Computed values

Formula, Space group, Functional, Result
CeK3F7, Cm, DFT-r2SCAN, splitting between the lowest and second-lowest conduction bands 0.11 eV; hole effective mass 14 m0; hole DOS mass m_dh 13 m0; effective valence band density of states (300 K) 1.1e+21 cm^-3; ΔE(VB1–VB2) 0.00 eV
K3Pr(PO4)2, P21/m, DFT-r2SCAN, splitting between the lowest and second-lowest conduction bands 0.25 eV; hole effective mass 12 m0; hole DOS mass m_dh 17 m0; effective valence band density of states (300 K) 1.7e+21 cm^-3